Simulation summary

We ran DFT-r2SCAN on PaCoGeH in P-6m2 and found that its energy of formation is -0.58 eV per atom.

When Pr4Co3O10 in P21/c is calculated with r²SCAN+U, the energy of formation is -2.67 eV per atom.

We ran r²SCAN+U on RaSr3Mn4O12 in P-6m2 and found that its energy of formation is -2.49 eV per atom.

We ran DFT-r2SCAN on Ca2Pd5Ga2Al in P4/mbm and found that its energy of formation is -0.75 eV per atom.

We ran BEEF-vdW on PdPtNi2Si4 in P1 (P1 order with 67% unlike pairs) (remark: doubtful: it includes the strain energy of another functional's geometry) and found that its energy of formation is -0.47 eV per atom.

When Li2RbPS4 in I-42m is calculated with vdW-DF-C09, the energy of formation is -1.16 eV per atom.

We ran DFT-r2SCAN on WRhPt2 in Pmmn and found that its energy of formation is -0.30 eV per atom.

We ran PET-OMat-S (machine-learned potential) on Mg2HfIn in P4/mmm and found that its energy of formation is -0.09 eV per atom.

When SrNbSb2 in R-3m is calculated with optB88-vdW (remark: doubtful: it includes the strain energy of another functional's geometry), the energy of formation is -0.45 eV per atom.

We ran r²SCAN+rVV10+SOC on InGaS3 in P61 and found that its energy of formation is -0.87 eV per atom.

When CaTiSe2 in P21/m is calculated with DFT-r2SCAN, the energy of formation is -1.73 eV per atom.

When NbNO in I41md is calculated with DFT-r2SCAN, the energy of formation is -1.90 eV per atom.

When TlInBi2S4 in R-3m (2 + 2 superlattice) is calculated with DFT-HSE06, the energy of formation is -0.38 eV per atom.

When GaSb (F-43m) is measured, the formation enthalpy is -41.8 kJ/mol (298 K). When GaSb is calculated with DFT-PBE, the energy of formation is -0.16 eV per atom.

When Sr3GeO in Pnma is calculated with rMS-RPBEl (remark: doubtful: it includes the strain energy of another functional's geometry), the energy of formation is -1.33 eV per atom.

Experimentally, BeSO4 (I-4) has a formation enthalpy of -288.05 kcal/mol, or -2.0818 eV/atom (α, 298 K). When BeSO4 in I-4 is calculated with r²SCAN+rVV10, the energy of formation is -2.01 eV per atom.

When Ga2Al2P3Sb in R3m is calculated with DFT-PBEsol, the energy of formation is -0.32 eV per atom.

We ran DFT-r2SCAN on CaPd4O8 in R-3m and found that its energy of formation is -0.83 eV per atom.

We ran r²SCAN+rVV10 on Y3AsTe2 in P-3m1 and found that its energy of formation is -1.69 eV per atom.

We ran DFT (LDA) on PbZn2HgSe2Te2 in Cm and found that its energy of formation is -0.31 eV per atom.

We ran r²SCAN+U on Cu2TiO3 in C2/m and found that its energy of formation is -1.86 eV per atom.

We ran DFT-r2SCAN on Sr4PtAu3 in Pmm2 and found that its energy of formation is -0.84 eV per atom.

As measured, WSi2 (I4/mmm) has a formation enthalpy of -93.5 kJ/mol (298 K). When tetragonal WSi2 is calculated with PET-MAD (a learned potential that was trained on r²SCAN), at its own relaxed structure and not DFT's, the energy of formation is -0.31 eV per atom.

We ran r²SCAN+U on FeRhTeO6 in P42nm and found that its energy of formation is -1.31 eV per atom.